With r2SCAN, we obtain for Ba5Ag2Bi (I4/mcm, #140) a cell volume (32 atoms) of 1321 Å³ and a volume per atom of 41.29 Å³.
With HSE06, we obtain for BaSr2Mg3O6 (C2, #5) a cell volume of 379.2 Å³, a number of formula units Z of 2 and a volume per atom of 15.80 Å³.
Calculations on Nb2MoAu (Fm-3m, #225) with r2SCAN yield a cell volume (16 atoms) of 276.7 Å³.
Calculations on BaMgAsBr (P4/nmm, #129) with HSE06 yield a cell volume of 235.6 Å³, a number of formula units Z of 2 and a volume per atom of 29.45 Å³.
With MACE-MPA-0 (machine-learned potential), we obtain for RuRh2Pd (R-3m) a cell volume (hexagonal axes, Z = 3) of 172.0 Å³.
Calculations on UCu2Ge2 (P4/nmm, #129) with PBEsol yield a cell volume of 162.7 Å³ and a number of formula units Z of 2.
With r2SCAN, we obtain for Y2ZrO5 (P2_1/c, #14) a cell volume (32 atoms) of 429.1 Å³.
Calculations on Cd3Se2Te (P3m1, #156) with PBEsol yield a cell volume (6 atoms) of 181.2 Å³.
With revTPSS, we obtain for Ti2GaN (Cmcm, #63) a cell volume (16 atoms) of 200.6 Å³.
Calculations on Cd3ZnTe4 (Pm) with r2SCAN yield a cell volume of 268.0 Å³ and a number of formula units Z of 1.
Calculations on AgCoS2 (R-3m, #166) with PBEsol yield a cell volume (hexagonal axes, Z = 3) of 198.5 Å³ and a volume per atom of 16.54 Å³.
With r2SCAN+rVV10, we obtain for NaBa2CeS4 (P2/m, #10) a cell volume (Z = 1) of 227.0 Å³.
Calculations on Ba2Au (Cmce, #64) with HSE06 yield a cell volume of 623.2 Å³ and a number of formula units Z of 4.
With PBE, we obtain for GeTe (P6_3/mmc, #194) a cell volume of 109.9 Å³ and a number of atoms in the cell of 4.
With PBE, we obtain for CsLiWO4 (R3, #146) a cell volume (hexagonal axes) of 452.6 Å³ and a number of formula units Z of 3.
Calculations on HgSnAs2 (I-42d, #122) with r2SCAN+rVV10 yield a cell volume (16 atoms) of 449.4 Å³.